First-principles data

Ba2CeCdO5 (space group Ima2) by DFT (r2SCAN) -> shear modulus G 33 GPa, E 89 GPa
AgCuCdSiTe4 (space group I-4), (103) surface, ending in Ag over Te, from the bulk band edges by hybrid DFT (HSE06) -> surface ionisation energy 5.25 eV
FrLiMnS2 (space group I-4m2) by r2SCAN+rVV10 -> CBM effective mass 1.90 m_0
amorphous Al53Ti47 oxide by r2SCAN+rVV10 (remark: a learned potential made the glass) -> dielectric constant (electronic part) 4.05, static permittivity εs 16.3
Ag3Cr(PO4)2 (space group C2/m) by r2SCAN+U -> electric field gradient Vzz at Cr 0.92 ×10²¹ V/m², quadrupole asymmetry parameter for chromium 0.60, Cr quadrupolar coupling magnitude 3.32 MHz, highest zero-field quadrupole resonance frequency of the Cr nuclei 1.76 MHz, electric field gradient Vzz at P -0.81 ×10²¹ V/m², quadrupole asymmetry parameter for phosphorus 0.27
K9BiP4S16 (space group P21212) by r2SCAN+rVV10 -> 3p orbital population per S atom (occupied states) 4.8, barycentre of the filled part of the S 3p band referenced to the valence band edge Ev -2.00 eV
UNpBr6 (space group C2/m) by r2SCAN+rVV10 -> mean atoms-in-molecules (AIM) charge on U 2.01 e, mean atoms-in-molecules (AIM) charge on Np 1.98 e, mean atoms-in-molecules (AIM) charge on Br -0.67 e
HfTa4Fe6Sb5 (space group I-4) by DFT (r2SCAN) -> largest atomic magnetic moment 1.29 μB, saturation magnetisation μ_0M_s 0.04 T, energy change from FM to the most stable non-FM ordering 2 meV per magnetic atom
Ti4InPbN2 (space group P-6m2), -3.6% biaxial strain in the (0001) plane, other dimensions held by DFT-LDA -> DOS near EF (about ±0.2 eV) 0.619 states/eV per atom
Ruddlesden–Popper Sr3Ru2O7 (space group Ccce) by DFT (r2SCAN) -> magnetic moment per atom 0.33 μB/atom
Hg2SiSe4 (space group I-4) by r2SCAN+rVV10 -> mean atoms-in-molecules (AIM) charge on Hg 0.42 e, mean atoms-in-molecules (AIM) charge on Si 2.17 e, mean atoms-in-molecules (AIM) charge on Se -0.75 e
AlVO3 (space group R-3), u: 3.9, j: 0.49, bands: r2scan, kelvin: 600 by r2SCAN+DMFT on the frontier bands at 600 K with U = 3.9 eV and J = 0.49 eV, paramagnetic -> screened local moment along a single axis in paramagnetic frontier-band DMFT 2 μB
Mn4Cu3Al (space group Immm), 6 GPa by DFT (r2SCAN) -> average volume per atom 11.0 Å³ per atom
AgPb2US5 (space group Cmc21) by r2SCAN+rVV10 -> energy above the hull (EAH) 11 meV per atom, cohesion energy 4.34 eV atom⁻¹, mass density 6.91 g/cm3, formation energy per atom including spin-orbit coupling -0.878 eV atom⁻¹
LiAgMoO4 (space group I-4) by DFT (PBEsol) (remark: without LO-TO splitting) -> top zone-centre optical mode 870 cm⁻¹
CoNi2 (space group Pnma) by DFT (r2SCAN) -> Co-3d N(EF) per eV per Co atom 0.72, Ni-3d N(EF) per eV per Ni atom 0.49
V2WCr3 (space group Cmmm) by DFT (r2SCAN) -> elastic stiffness constant C44 56.4 GPa, elastic stiffness constant C55 54.7 GPa, elastic stiffness constant C66 120 GPa
Pd2AgAuZn (space group Cmcm) by DFT (r2SCAN) -> DOS near EF (about ±0.2 eV) 0.268 states/eV per atom
CsAgPuS3 (space group Cmcm) by r2SCAN+rVV10 -> valence-band effective DOS at 300 K 6.5e+19 cm⁻³, splitting between the top valence band and the next same-spin band 0.21 eV, energy separation between the spin-up and spin-down valence-band maxima 0.45 eV
NbFeIrPt (space group I-4m2) by DFT (r2SCAN) -> shear modulus G 118 GPa, E 306 GPa, transverse contraction ratio 0.30, mass density 15.1 g/cm3, bulk modulus of elasticity 252 GPa, AU 0.93
MnAl (space group P4/nmm) by DFT (r2SCAN) -> intraband plasma frequency 4.07 eV, rms electron group velocity at EF 4.79 ×10⁵ m/s, electrical resistivity times electron MFP 14.8 ×10⁻¹⁶ Ω m², plasma frequency along the direction where it is lowest 2.95 eV, maximum Drude plasma frequency 4.53 eV, product of bulk resistivity and mean free path (ρ0λ) along the optimal axis 12.1 ×10⁻¹⁶ Ω m²
Fe4Mo3O14 (space group I-42m) by r2SCANh -> computed E_gap 0.00 eV
Ba3Y2WO9 (space group P-3m1), holes by HSE06 + spin-orbit coupling -> Seebeck coefficient (1e+18 cm⁻³ doping, 300 K) 611 μV/K, Seebeck coefficient (1e+19 cm⁻³ doping, 300 K) 415 μV/K, Seebeck coefficient (1e+20 cm⁻³ doping, 300 K) 237 μV/K, Seebeck coefficient (1e+21 cm⁻³ doping, 300 K) 130 μV/K
Fe5Ga(110) surface (space group Cmmm), top layer Fe, then Fe, Fe, Fe and Fe and, on the other side, top layer Ga, then Fe by DFT (r2SCAN) -> average surface formation energy 2.33 J m⁻², azimuthally averaged mean surface stress (tensile > 0) 2.1 N/m
Ba8Sb5Cl (space group I-4) by r2SCAN+rVV10 -> electric field gradient Vzz at Cl 0.117 ×10²¹ V/m², quadrupole asymmetry parameter for chlorine 0.00, Cl quadrupolar coupling magnitude 0.231 MHz, highest zero-field quadrupole resonance frequency of the Cl nuclei 0.116 MHz
SrCaS2 (space group R-3m), holes by HSE06 + spin-orbit coupling -> Seebeck coefficient (1e+18 cm⁻³ doping, 600 K) 641 μV/K, Seebeck coefficient (1e+19 cm⁻³ doping, 600 K) 444 μV/K, Seebeck coefficient (1e+20 cm⁻³ doping, 600 K) 256 μV/K, Seebeck coefficient (1e+21 cm⁻³ doping, 600 K) 111 μV/K
Pm-3m LaSn3(100) on I4/mmm Ba3In2O6(001) by r2SCAN+rVV10 -> minimum distance across the interface d_min 2.24 Å, interface dipole 0.727 eV
PrPt3B (space group P4mm), conduction electrons by hybrid DFT (HSE06) -> (S²σ/τ)_max at T = 300 K 0.086 ×10¹⁰ W/(m K² s), (S²σ/τ)_max at T = 600 K 0.40 ×10¹⁰ W/(m K² s), (S²σ/τ)_max at T = 900 K 0.69 ×10¹⁰ W/(m K² s)
NaAlSnPbO6 (space group R3) by DFT (PBEsol) -> E_f -1.79 eV atom⁻¹
K2LaPuO4 (space group P2/m) by r2SCAN+U -> energy above the hull (EAH) 2 meV per atom, mass density 6.05 g/cm3
C10H8ClN3O4 (space group P-1) by r2SCAN+rVV10 -> electric field gradient Vzz at Cl 38.0 ×10²¹ V/m², quadrupole asymmetry parameter for chlorine 0.08, Cl quadrupolar coupling magnitude 75.0 MHz, highest zero-field quadrupole resonance frequency of the Cl nuclei 37.5 MHz
ZrW2O8 (space group C2/m), T = 300 K by r2SCAN+rVV10 -> median free path ℓ of the phonons that carry heat 15 nm, median vg (heat carriers) 2.3 km s⁻¹, median lifetime of heat-carrying phonons 6.9 ps